formula, space group, method, result
(001)-oriented W₄B₃ surface, "C2/m, No. 12", the study of adsorption in BEEF-vdW (on RPBE's structures), Bayesian error estimate for the CO adsorption energy (BEEF-vdW) 0.12 eV
YAg₃Cl₆, "R-3, No. 148", r2SCAN+rVV10 shifted to the HSE06 gap, zero-frequency electronic refractive index 1.89; ion-clamped dielectric constant 3.58; refractive index at 589 nm 1.93; long-wavelength refractive-index anisotropy 0.007; optical anisotropy Δn (589 nm) 0.008; νd 32